| formula | space group | theory | result |
|---|---|---|---|
| tetragonal Al3Cu2Ni2 | I4mm, tetragonal | HSE06 hybrid DFT | conventional cell volume 171.3 Å³; number of formula units Z 2 |
| A15 GaNb3 | Pm-3n, cubic | PW91 | conventional cell volume 139.0 Å³; number of atoms in the cell 8 |
| tetragonal Ga6Se | P4/mmm, tetragonal | r2SCAN meta-GGA | unit cell volume 142.7 Å³; number of formula units Z 1; volume per atom 20.39 Å³ |
| triclinic CuI8InMo3 | P-1, triclinic | r2SCAN+rVV10 | cell volume (26 atoms) 855.4 Å³ |
| Ta2MoCd | Fm-3m | PET-OMat-S (machine-learned potential) | unit cell volume (Z = 4) 287.8 Å³ |
| orthorhombic MoNi3 | Pmmm, orthorhombic | optB88-vdW | unit-cell volume (4 atoms) 48.10 Å³ |
| hexagonal CuHf9Re4 | P6_3/mmc, hexagonal | r2SCAN meta-GGA | unit cell volume (Z = 2) 541.5 Å³ |
| monoclinic antimony(III) phosphate | P2_1/m, monoclinic | r2SCAN+rVV10 | cell volume 161.4 Å³; number of atoms in the cell 12 |
| tetragonal CoCu8 | I4/mmm, tetragonal | PET-OMat-S (machine-learned potential) | unit cell volume (Z = 2) 210.4 Å³; volume per atom 11.69 Å³ |
| orthorhombic C3Cr2Nb2 | Cmcm, orthorhombic | r2SCAN meta-GGA | conventional cell volume 303.0 Å³; number of atoms in the cell 28; volume per atom 10.82 Å³ |
| tetragonal BiMnNa | P4/nmm, tetragonal | r2SCAN+rVV10 | cell volume V 154.2 Å³; number of formula units Z 2 |
| monoclinic GeNiOsSi3Y2 | Pm, monoclinic | HSE06 hybrid DFT | unit-cell volume 139.0 Å³; number of formula units Z 1 |
| trigonal O8Si3Sn | P3m1, trigonal | r2SCAN meta-GGA | volume of the conventional unit cell 232.1 Å³; number of formula units Z 1 |
| monoclinic BeHgS2 | Cm, monoclinic | r2SCAN+rVV10 | unit-cell volume 305.2 Å³; number of formula units Z 4; volume per atom 19.07 Å³ |
| tetragonal Ga2MgPd5 | I4/mmm, tetragonal | r2SCAN+rVV10 | unit-cell volume (Z = 2) 234.5 Å³ |
| orthorhombic scandium disilicide | Cmcm, orthorhombic | r2SCAN+SOC | unit cell volume (12 atoms) 201.8 Å³ |
| rhombohedral N2TiZr | R-3m, rhombohedral | r2SCAN meta-GGA | unit cell volume (hexagonal axes) 263.5 Å³; number of formula units Z 6; volume per atom 10.98 Å³ |
| Ta3W5 | Im-3m | r2SCAN meta-GGA | unit cell volume 264.5 Å³; number of formula units Z 2 |
| monoclinic Ag8F28MnSc3Zn4 | Pm, monoclinic | r2SCAN meta-GGA | unit-cell volume (Z = 1) 605.4 Å³ |
| Ge3Si4C3 | R3m | r2SCAN meta-GGA | cell volume (hexagonal axes) 449.3 Å³; number of formula units Z 3; volume per atom 14.98 Å³ |
| tetragonal Rh3Ta | I4/mmm, tetragonal | r2SCAN meta-GGA | volume of the conventional unit cell (Z = 4) 231.6 Å³; volume per atom 14.48 Å³ |
| ScRuCo2C | P4/mmm | DFT (PBEsol) | cell volume V 57.63 Å³; number of formula units Z 1; volume per atom 11.53 Å³ |
| norbergite-type Al3BO6 | - | BEEF-vdW | volume of the conventional unit cell (Z = 4) 341.6 Å³ |
| monoclinic CoMn3Ni2Pt2 | C2/m, monoclinic | DFT (PBEsol) | volume of the conventional unit cell (16 atoms) 200.6 Å³ |
| monoclinic C4NbSi3 | Cm, monoclinic | r2SCAN meta-GGA | unit cell volume 181.4 Å³; number of formula units Z 2 |
| tetragonal lanthanum oxybromide | P4/nmm, tetragonal | vdW-DF-cx | volume of the conventional unit cell 124.5 Å³; number of atoms in the cell 6; volume per atom 20.75 Å³ |
| hexagonal CoGe3Pd5 | P-62m, hexagonal | r2SCAN meta-GGA | conventional cell volume 395.6 Å³; number of atoms in the cell 27; volume per atom 14.65 Å³ |
| orthorhombic AsBiPbTe | Pmm2, orthorhombic | vdW-DF3-opt2 | cell volume V 126.8 Å³; number of atoms in the cell 4 |
| orthorhombic ordered Ba0.5Ca0.5 | Cmmm, orthorhombic | WC | unit cell volume 183.8 Å³; number of atoms in the cell 4 |
| rhombohedral IrLiO6Sn2 | R3, rhombohedral | MACE-MPA-0 (machine-learned potential) | conventional cell volume (hexagonal axes, Z = 3) 353.7 Å³; volume per atom 11.79 Å³ |
| monoclinic Ga5InP6 | Cm, monoclinic | PET-MAD-S 1.6 (machine-learned potential) | unit cell volume (Z = 2) 506.8 Å³; volume per atom 21.12 Å³ |
| trigonal Cd6S5Se | P3m1, trigonal | AM05 | unit-cell volume (12 atoms) 307.9 Å³; volume per atom 25.66 Å³ |